According to r2SCAN+D3(BJ)-ATM, the Vac_La[0] defect in Cu2LuLaO2Se2 (P4mm, No. 99) (32-site supercell, all Δμ = 0 relative to the elemental phases) has an energy of formation of 8.99 eV. According to r2SCAN+U, the Vac_Mn[0] defect in MnSiO3 clinopyroxene (Wyckoff position 4e at (0.25, 0.01, 0.48), Mn-rich limit) has an energy of formation of 4.01 eV. At the r²SCAN level, the Vac_Ta[0] defect in Ta4BaO6 (P4/mmm, No. 123) (Wyckoff position 2h (0.5, 0.5, 0.26), in the Ta-rich limit) shows an energy of formation of 1.77 eV. At the r²SCAN level, the Vac_P[0] defect (site 2 of 2) in Ga7P6As (R3, No. 146) (28-site supercell, all Δμ = 0 relative to the elemental phases) shows an energy of formation of 4.04 eV. According to GGA-PBEsol, a neutral H interstitial in Co8Ge (I4/mmm) (27-atom cell, Co-rich) has an energy of formation of -0.12 eV. At the LDA level, a neutral As vacancy (site 5 of 7) in In3GaAl3As7 (Imm2) (28-atom cell, from the pure elements) (remark: doubtful: it includes the strain energy of another functional's geometry) shows an energy of formation of 2.93 eV. At the r²SCAN level, a neutral In-on-Sb antisite (site 4 of 5) in In5AlAsSb5 (Cm) (36-atom cell, from the pure elements) (remark: doubtful) shows an energy of formation of 1.68 eV. According to r2SCAN+D3(BJ), the P_C[0] defect (next to 3 Ti and 3 V) in VTi3C2P2 (P3m1, No. 156) (32-site supercell, all Δμ = 0 relative to the elemental phases) has an energy of formation of 0.38 eV. At the r2SCAN-L level, the Vac_La[0] defect (next to 4 Bi and 8 La) in BiSnLa6 (P4/mmm, No. 123) (32-site supercell, all Δμ = 0 relative to the elemental phases) (remark: doubtful: it includes the strain energy of another functional's geometry) shows an energy of formation of 0.73 eV. According to GGA-PBEsol, the Vac_Ge[0] defect (next to 10 Co) in NiCo6Ge4 (P3m1, No. 156) (33-site supercell, all Δμ = 0 relative to the elemental phases) has an energy of formation of 1.83 eV. According to N12, the Vac_Ag[0] defect (6-fold site) in Ag5Sr (F-43m, No. 216) (Ag-rich environment, 24 atoms per supercell) (remark: doubtful: it includes the strain energy of another functional's geometry) has an energy of formation of 0.72 eV. According to GGA-PBEsol, the P_Pd[0] defect in Pd3Ba8P (R-3m, No. 166) (24-site supercell, all Δμ = 0 relative to the elemental phases) has an energy of formation of -1.27 eV.